Computed values

With r²SCAN, we obtain for Cu2ZnSiTe2Se2 (space group C2) an effective LO phonon energy ħω_LO of 27 meV.
Calculations on As2 Ca1 Mg1 Sr1 (space group Cmc21) with r²SCAN+rVV10 and r²SCAN yield an effective LO phonon energy ħω_LO of 26 meV.
With r²SCAN, we obtain for baddeleyite (ZrO2) an effective LO phonon energy ħω_LO of 84 meV.
Calculations on K2Ni3S4 (space group Fddd) with r²SCAN yield an effective LO phonon energy ħω_LO of 16 meV.
Calculations on CsNdHgSe3 (space group Cmcm) with r²SCAN+rVV10 and r²SCAN yield an effective LO phonon energy ħω_LO of 20 meV.
Calculations on S1 Si2 Te3 (space group Cm) with r²SCAN+rVV10 and r²SCAN yield an effective LO phonon energy ħω_LO of 45 meV.
With r²SCAN, we obtain for Be1 Mg1 P4 Si2 (space group I-4) an effective LO phonon energy ħω_LO of 61 meV.
With r²SCAN, we obtain for cubic double perovskite Ba2MgWO6 an effective LO phonon energy ħω_LO of 68 meV.
With r²SCAN+rVV10 and r²SCAN, we obtain for Cd1 Te2 Zn1 (space group P-4m2) an effective LO phonon energy ħω_LO of 23 meV.
Calculations on Ga5P3Se3 (space group Pmm2) with r²SCAN yield an effective LO phonon energy ħω_LO of 31 meV.
With r²SCAN, we obtain for Al3 Li1 N4 Sr1 (space group P-1) an effective LO phonon energy ħω_LO of 63 meV.
With r²SCAN, we obtain for ZnBeSe2 (space group P-4m2) an effective LO phonon energy ħω_LO of 43 meV.
Calculations on Ga1 Ir1 S2 Sn1 (space group Cm) with r²SCAN yield an effective LO phonon energy ħω_LO of 30 meV.
Calculations on CuGa3P2Se2 (space group P-4m2) with r²SCAN yield an effective LO phonon energy ħω_LO of 37 meV.